Simulation summary

Crystal; Symmetry; Case; Functional; Remark; Result
tungsten sulfoselenide/molybdenum disulfide van der Waals heterostructure; -; -; r2SCAN+rVV10 with HSE06 band edges; this method failed a lab check: barrier for holes; hole barrier from the lower sheet into the upper -0.330 eV
Tl2SnAs2S6; No. 147; -; HSE06+SOC; -; undoped Seebeck coefficient with scattering by density of states (900 K) -884 μV/K
P41212 SiO2(100) on P63/mmc LaSeF(10-10); -; -; r2SCAN+rVV10; -; shortest distance across 1.58 Å
Zr3Ni4Bi4; No. 121; at 300 K; r²SCAN; -; "frequency below which heat is carried (50%) 40 cm-1; frequency below which heat is carried (90%) 101 cm-1"
Ba3Sr2In2; No. 166; -; r²SCAN; -; "magnetisation 0.007 T; spin polarisation at Fermi level 51 %"
BaGe2P2; No. 105; -; r²SCAN; signs depend on the cell's orientation; "piezoelectric stress coefficient (e15) -0.06 C/m²; piezoelectric stress coefficient (e31) 0.01 C/m²; piezoelectric stress coefficient (e33) 0.03 C/m²"
SrCuMnTe3; No. 63; -; r2SCAN+rVV10; -; "nearest neighbours (Cu–Te) 2.59 Å; nearest neighbours (Mn–Te) 2.85 Å; nearest neighbours (Sr–Te) 3.38 Å"
Mg3Ag4Al2; No. 12; -; r²SCAN; -; "reflectance (450 nm) 73 %; reflectance (550 nm) 68 %; reflectance (633 nm) 66 %; reflectance (650 nm) 66 %"
Ca3AlN3; No. 14; small hole polaron; r²SCAN; -; "trapping energy 0.31 eV; level above valence band 0.87 eV; distortion energy 0.56 eV; hopping barrier 0.12 eV"
Al11O15N; P1; N on Al's site, site 1a at 0.52 0.24 0.86, in the growth that favours it most; r2SCAN with HSE06 band edges; further charges may be stable; "formation energy with Fermi level at valence band top (charge +1) 6.66 eV; formation energy with Fermi level at valence band top (charge 0) 7.76 eV; formation energy with Fermi level at valence band top (charge -1) 11.08 eV; formation energy with Fermi level at valence band top (charge -2) 14.51 eV; formation energy with Fermi level at valence band top (charge -3) 19.00 eV"
Sc3Rh2Ag; No. 123; -; r²SCAN; metallic, and in good metals electrons carry most of the heat; "electronic thermal conductivity by Wiedemann Franz at 300 K 58 W/(m K); bulk over shear modulus 2.66; longitudinal sound speed 5.05 km/s; transverse sound speed 2.53 km/s; mean sound speed 2.84 km/s; Debye temperature 324 K; minimum lattice thermal conductivity 0.83 W/(m K)"
LaCu2O4; No. 88; -; r²SCAN; -; "vibrational free energy (50 K) 60 meV/atom; vibrational free energy (100 K) 59 meV/atom; vibrational free energy (200 K) 49 meV/atom; vibrational free energy (298 K) 32 meV/atom; vibrational free energy (600 K) -59 meV/atom; vibrational free energy (1000 K) -236 meV/atom"